Crystal	Space group	System	Method	Remark	Change in net magnetic moment [μ_B]
MnAlF₅	Cmcm, no. 63	neutral Al monovacancy, Al-rich	r2SCAN+U	-	1
magnesium disulfate	P1̄, no. 2	neutral S monovacancy, site 2i at 0.0 0.64 0.27, S-rich	r²SCAN	-	0.0
post-titanite CaGe₂O₅	-	neutral Ca monovacancy, Ca-rich	r²SCAN	-	0.0
Ba₄SiP₄	P4̄3n, no. 218	neutral Ba monovacancy, site 8e at 0.15 0.15 0.15, Ba-rich	r2SCAN+rVV10	-	0.0
Be₂GeSiP₄	I4̄, no. 82	neutral Si monovacancy, Si-rich	r²SCAN	ends as P on Si's site beside a vacancy of P	0.0
chromium(V) fluoride	Pbcm, no. 57	neutral Cr monovacancy, Cr-rich	r2SCAN+U+rVV10	-	0.0
β-germanium disulphide	-	neutral Ge monovacancy, site 4e at 0.33 0.15 0.72, Ge-rich	r2SCAN+rVV10	-	0.0
Sr2MoO4	Pbca	neutral Sr vacancy, Sr-rich	r2SCAN+U	-	2
CaV2O4	P21/c	neutral O vacancy, site 4e at 0.25 0.57 0.08, O-rich	r2SCAN+U	-	0.0
Cd₈Te₇Se	F4̄3m, no. 216	neutral Te monovacancy, site 4a at 0 0 0, Te-rich	r2SCAN+rVV10	-	0.0
Sr₃PdGa₁₀O₂₀	C2/m, no. 12	neutral Pd monovacancy, Pd-rich	r²SCAN	-	0.0
ferric orthophosphate	Cmcm, no. 63	neutral O monovacancy, site 8f at 0 0.24 0.05, O-rich	r2SCAN+U	-	0.0